Task: estimate the r2SCAN-L result for Pt3Pd in Cmmm.
Answer: unit cell volume (8 atoms) 124.4 Å³ and volume per atom 15.55 Å³

Q: What does r2SCAN give for NbTiS4 in Pmn21?
A: The unit cell volume (12 atoms) is 233.6 Å³ and the volume per atom is 19.46 Å³.

Task: estimate the AM05 result for Heusler Ru2TiSn in Fm-3m.
Answer: unit cell volume 239.7 Å³, number of formula units Z 4 and volume per atom 14.98 Å³

Q: What does PET-OMat-S (machine-learned potential) give for Ni2AuSn4 in R-3m?
A: The unit cell volume (hexagonal axes, Z = 3) is 427.3 Å³.

Q: What does r2SCAN+U give for SrMgMo3O8 in P63mc?
A: The unit cell volume is 364.3 Å³, the number of atoms in the cell is 26 and the volume per atom is 14.01 Å³.

Q: What does HSE12 give for Pd8Ga in I4/mmm?
A: The unit cell volume (Z = 2) is 265.5 Å³.

Q: What does HSE06+D3 give for InOCl in P4/nmm?
A: The unit cell volume (6 atoms) is 91.02 Å³.

Task: estimate the r2SCAN result for LiInAs2O7 in C2.
Answer: unit cell volume 278.7 Å³ and number of atoms in the cell 22

Task: estimate the vdW-DF3-opt2 result for PtPd3Ga4 in R3.
Answer: unit cell volume (hexagonal axes) 357.7 Å³, number of atoms in the cell 24 and volume per atom 14.91 Å³

Q: What does r2SCAN give for NiAs-type NiTe in P63/mmc?
A: The unit cell volume (Z = 2) is 72.97 Å³.

Q: What does r2SCAN give for Ag2HgPbS2TeSe in P1?
A: The unit cell volume (8 atoms) is 226.9 Å³.

Q: What does MACE-MPA-0 (machine-learned potential) give for BaSr2CaMg4Co4Sn8 in I4/mmm?
A: The unit cell volume is 992.6 Å³ and the number of formula units Z is 2.

Task: estimate the rigid-ion Morse (force field) result for ordered Mg0.75Zn0.25O in P-6m2.
Answer: unit cell volume 89.25 Å³ and number of atoms in the cell 8

Task: estimate the r2SCAN result for Sc2PdGe in P21/m.
Answer: unit cell volume 153.7 Å³ and number of atoms in the cell 8

Task: estimate the r2SCAN result for Sc3Ag4 in I4/mmm.
Answer: unit cell volume 272.6 Å³, number of formula units Z 2 and volume per atom 19.47 Å³

Task: estimate the MACE-MPA-0 (machine-learned potential) result for FePdB2 in Imma.
Answer: unit cell volume (Z = 4) 147.3 Å³

Task: estimate the PET-OMat-S (machine-learned potential) result for Ge4SSeTe2 in R3m.
Answer: unit cell volume (hexagonal axes) 696.9 Å³ and number of formula units Z 3

Q: What does PBE give for GeBiSbTe4 in I-4m2?
A: The unit cell volume (14 atoms) is 464.4 Å³.

Q: What does HSE06 give for V4Rh in I4/m?
A: The unit cell volume is 129.6 Å³ and the number of formula units Z is 2.

Q: What does r2SCAN give for Li4AgI5 in R3m?
A: The unit cell volume (hexagonal axes, Z = 3) is 1005 Å³ and the volume per atom is 33.51 Å³.

Task: estimate the r2SCAN result for FeCu in P4/nmm.
Answer: unit cell volume (4 atoms) 47.12 Å³ and volume per atom 11.78 Å³

Q: What does HSE06 give for AlAu2Cu9 in P-3m1?
A: The unit cell volume (Z = 1) is 158.2 Å³.

Task: estimate the r2SCAN result for Pb4GeSe3Te2 in R-3m.
Answer: unit cell volume (hexagonal axes) 898.9 Å³ and number of atoms in the cell 30

Task: estimate the r2SCAN result for Sr2CoN2 in I4/mmm.
Answer: unit cell volume (10 atoms) 185.5 Å³ and volume per atom 18.55 Å³